r²SCAN predicts that Zn<sub>2</sub>ScPd<sub>3</sub> (P4/mmm, No. 123) (remark: doubtful) has a Drude plasma energy ħω_p along the c axis of 2.907 eV and a ρ<sub>0</sub> × λ (∥ c) of 36.67 10⁻¹⁶ Ω m².